Calculated properties

## 83SnO<sub>2</sub>–17In<sub>2</sub>O<sub>3</sub> glass (mol%)
r²SCAN+rVV10 results
remark: a learned potential made the glass
ε<sub>∞</sub>: 4.42
zero-frequency dielectric constant: 16.3

## 78.8SnO<sub>2</sub>–15.8In<sub>2</sub>O<sub>3</sub>–5.5Al<sub>2</sub>O<sub>3</sub> glass (mol%)
r²SCAN+rVV10 results
remark: a learned potential made the glass
ε<sub>∞</sub>: 4.24
zero-frequency dielectric constant: 14.8

## As<sub>26</sub>Se<sub>41</sub>Te<sub>33</sub> glass
r²SCAN+rVV10 results
remark: a learned potential made the glass
ε<sub>∞</sub>: 11.9
zero-frequency dielectric constant: 22.9

## Sb<sub>25</sub>Ge<sub>10</sub>Se<sub>55</sub>Te<sub>10</sub> glass
r²SCAN+rVV10 results
remark: a learned potential made the glass
ε<sub>∞</sub>: 9.42
zero-frequency dielectric constant: 22.4

## Si<sub>0.73</sub>Ba<sub>0.21</sub>Y<sub>0.06</sub>O<sub>0.542</sub>N<sub>0.812</sub> glass
r²SCAN+rVV10 results
remark: a learned potential made the glass
ε<sub>∞</sub>: 3.54
zero-frequency dielectric constant: 10.1

## 47.3ZnO–22.9Al<sub>2</sub>O<sub>3</sub>–19.8In<sub>2</sub>O<sub>3</sub>–9.9Ga<sub>2</sub>O<sub>3</sub> glass (mol%)
r²SCAN+rVV10 results
remark: a learned potential made the glass
ε<sub>∞</sub>: 3.68
zero-frequency dielectric constant: 12.0

## 55.1HfO<sub>2</sub>–32.6ZrO<sub>2</sub>–12.4Al<sub>2</sub>O<sub>3</sub> glass (mol%)
r²SCAN+rVV10 results
remark: a learned potential made the glass
ε<sub>∞</sub>: 4.18
zero-frequency dielectric constant: 18.9

## Si<sub>0.61</sub>Al<sub>0.24</sub>Ca<sub>0.15</sub>O<sub>1.346</sub>N<sub>0.256</sub> glass
r²SCAN+rVV10 results
remark: a learned potential made the glass
ε<sub>∞</sub>: 2.62
zero-frequency dielectric constant: 6.64

## 56Al<sub>2</sub>O<sub>3</sub>–44Nb<sub>2</sub>O<sub>5</sub> glass (mol%)
r²SCAN+rVV10 results
remark: a learned potential made the glass
ε<sub>∞</sub>: 3.68
zero-frequency dielectric constant: 13.3